1. Nb2CoNi3 [P63/mmc]: DFT (r2SCAN) plasma energy 2.85 eV, √⟨v_F²⟩ 1.78 ×10⁵ m/s, bulk resistivity × electron mean free path 11.8 ×10⁻¹⁶ Ω m², minimum plasma energy ħω_p 2.76 eV, largest principal plasma frequency 2.90 eV, resistivity–mean free path product along the best axis 11.5 ×10⁻¹⁶ Ω m²
2. tetragonal antiperovskite Cr3AsN: DFT (r2SCAN) plasma energy 3.76 eV, √⟨v_F²⟩ 3.53 ×10⁵ m/s, bulk resistivity × electron mean free path 13.1 ×10⁻¹⁶ Ω m², minimum plasma energy ħω_p 3.60 eV, largest principal plasma frequency 4.07 eV, resistivity–mean free path product along the best axis 12.8 ×10⁻¹⁶ Ω m²
3. CaRhPd2Ga4 [R-3m]: DFT (r2SCAN) plasma energy 4.92 eV, √⟨v_F²⟩ 6.09 ×10⁵ m/s, bulk resistivity × electron mean free path 13.5 ×10⁻¹⁶ Ω m², minimum plasma energy ħω_p 3.03 eV, largest principal plasma frequency 5.63 eV, resistivity–mean free path product along the best axis 10.8 ×10⁻¹⁶ Ω m²
4. La2Mg12Ag5 [R-3m]: DFT (r2SCAN) plasma energy 3.40 eV, √⟨v_F²⟩ 4.40 ×10⁵ m/s, bulk resistivity × electron mean free path 20.0 ×10⁻¹⁶ Ω m², minimum plasma energy ħω_p 3.19 eV, largest principal plasma frequency 3.78 eV, resistivity–mean free path product along the best axis 16.5 ×10⁻¹⁶ Ω m²
5. Zr2Ir3Si4 [Cmce]: DFT (r2SCAN) plasma energy 2.90 eV, √⟨v_F²⟩ 4.27 ×10⁵ m/s, bulk resistivity × electron mean free path 29.3 ×10⁻¹⁶ Ω m², minimum plasma energy ħω_p 2.31 eV, largest principal plasma frequency 3.69 eV, resistivity–mean free path product along the best axis 20.2 ×10⁻¹⁶ Ω m²
6. BaMn4Se8 [R-3m]: r2SCAN+rVV10 plasma energy 2.07 eV, √⟨v_F²⟩ 2.65 ×10⁵ m/s, bulk resistivity × electron mean free path 33.1 ×10⁻¹⁶ Ω m², minimum plasma energy ħω_p 1.33 eV, largest principal plasma frequency 2.35 eV, resistivity–mean free path product along the best axis 26.7 ×10⁻¹⁶ Ω m²
7. NbAl2 [Cmmm]: DFT (r2SCAN) plasma energy 4.15 eV, √⟨v_F²⟩ 5.06 ×10⁵ m/s, bulk resistivity × electron mean free path 15.3 ×10⁻¹⁶ Ω m², minimum plasma energy ħω_p 4.05 eV, largest principal plasma frequency 4.30 eV, resistivity–mean free path product along the best axis 13.8 ×10⁻¹⁶ Ω m²
8. Li3Pa3USe8 [R-3m]: DFT (r2SCAN) plasma energy 1.08 eV, √⟨v_F²⟩ 1.80 ×10⁵ m/s, bulk resistivity × electron mean free path 86.7 ×10⁻¹⁶ Ω m², minimum plasma energy ħω_p 1.02 eV, largest principal plasma frequency 1.19 eV, resistivity–mean free path product along the best axis 82.4 ×10⁻¹⁶ Ω m²